DFT results

MgAg<sub>2</sub>GeSe<sub>4</sub> in I-4, N<sub>Se</sub> defect | the study of a defect in HSE06 (with r²SCAN+rVV10's lattice and size correction) | defect acceptor ionization energy E<sub>A</sub> − E<sub>V</sub> calculated with HSE06 0.35 eV | deepest defect level from the nearest band edge (HSE06) 0.35 eV
WSeS in P-3m1, P on S's site | the study of a defect in HSE06 (with r²SCAN+rVV10's lattice and size correction) | defect acceptor ionization energy E<sub>A</sub> − E<sub>V</sub> calculated with HSE06 0.31 eV | deepest defect level from the nearest band edge (HSE06) 0.31 eV
XeTe2O2F10 in P21/c, I on Te's site | the study of a defect in HSE06 (with r²SCAN+rVV10's lattice and size correction) | defect acceptor ionization energy E<sub>A</sub> − E<sub>V</sub> calculated with HSE06 2.90 eV | deepest defect level from the nearest band edge (HSE06) 2.01 eV | impurity donor depth below the bottom of the conduction band with the HSE06 hybrid functional 2.51 eV
MgAu2HfO4 in P2/m, N on O's site | the study of a defect in HSE06 (with r²SCAN's lattice and size correction) | defect acceptor ionization energy E<sub>A</sub> − E<sub>V</sub> calculated with HSE06 0.08 eV | deepest defect level from the nearest band edge (HSE06) 0.08 eV